First-principles data

MgFe₃C (R3̄m); r2SCAN; normalized volume derivative of the magnetic moment, (V/M)(dM/dV): 0.86; B: 139 GPa
TaMnIr₆ (P4/mmm), FM configuration; PBEsol; magnetic moment: 0.34 μB/atom
BaCoNpO5 (C2/c); r2SCAN+U; energy above hull (E_hull): 67 meV per atom; D_calc: 6.58 g/cm^3
BiPS4 (Ibca); r2SCAN shifted to the HSE06 gap + spin-orbit coupling; long-wavelength index of refraction: 2.84; optical dielectric constant: 8.08; n at 589 nm: 3.44; birefringence in the long-wavelength limit: 0.061; optical anisotropy Δn (589 nm): 0.203; direct absorption edge (α = 1 μm⁻¹): 1.99 eV
hcp Ho; r2SCAN+D3; bulk modulus B0: 44 GPa; vs expt.: bulk modulus 39.6 GPa
LuCoH₆ (R3̄m); SevenNet-l3i5 (machine-learned potential); average volume per atom: 7.0 Å³ per atom
Ba2VI6 (P21/c); r2SCAN+U+rVV10; average volume per atom: 39.3 Å³ per atom
C₁₅H₁₈O₃S₂ (Cc); r2SCAN+rVV10; electron effective mass: 17.00 mₑ